| Formula | Space group | Method | Result | observed |
|---|---|---|---|---|
| Ca3Co7Ni2B6 | Cmmm, No. 65 | r2SCAN meta-GGA | ΔEf -0.24 eV per atom | - |
| Sr2ScUO6 | Fm-3m, No. 225 | r2SCAN meta-GGA | total magnetic moment per atom 0.00 Bohr magnetons per atom | - |
| calcium boride | Pm-3m, No. 221 | DFT (PBEsol) | polycrystalline longitudinal sound velocity 10.36 km s⁻¹; transverse elastic wave velocity in the polycrystal 5.843 km s⁻¹; ΘD (elastic) 896.9 K | Debye temperature 1085 K |
| CsCoO2 | I-42d, No. 122 | HSE06 hybrid DFT | calculated VBM–CBM gap 2.97 eV | - |